formula & space group & case & method & result \\
\hline
triclinic MgGaAlTe2Se2 & No. 1 & - & r²SCAN+rVV10 and r²SCAN & ⟨ħω_LO⟩ 32 meV \\
monoclinic HgZnS2 & No. 8 & - & DFT-HSE06 & lattice parameter a 13.27 Å; b 3.987 Å; unit-cell parameter c 6.983 Å; density 6.017 g/cm³; nearest-neighbor distance averaged over all atoms 2.404 Å; conventional unit cell angle β 99.58 degrees \\
tetragonal TiMoRu2 & No. 123 & biaxially strained by +1.6% in the (100) plane & PET-MAD-S 1.6 (machine-learned potential) & volume 15 A^3/atom \\
tetragonal Y2TiPt3Ga4 & No. 115 & - & DFT-r2SCAN & yttrium 4d density of states at the Fermi energy per eV per yttrium atom 0.59; titanium 3d density of states at the Fermi energy per eV per titanium atom 1.44; platinum 5d density of states at the Fermi energy per eV per platinum atom 0.34; gallium 4s density of states at the Fermi energy per eV per gallium atom 0.058; gallium 4p density of states at the Fermi energy per eV per gallium atom 0.48 \\